DFT results

When CuRu3Al2 (space group P-3m1) is calculated with DFT (PBEsol) (remark: without LO-TO splitting), the highest optical phonon frequency at Γ is 352 cm^-1.
When hcp Mg (space group P63/mmc) (+1.5% biaxial strain in the (10-10) plane) is calculated with DFT (PBE) (remark: without LO-TO splitting), the highest optical phonon frequency at Γ is 211 cm^-1. When unstrained Mg (hcp, P63/mmc) is measured, the highest zone-centre phonon is 7.23 THz (290 K, Γ3+ mode, from force-constant fit to measured phonon data).
When rock-salt YAs (space group No. 225) is calculated with DFT (PBE) (remark: without LO-TO splitting), the highest optical phonon frequency at Γ is 177 cm^-1.
We ran PET-OMAD-S (machine-learned potential) on TlInS2-II (space group R-3m) (remark: without LO-TO splitting) and found that its highest optical phonon frequency at Γ is 265 cm^-1.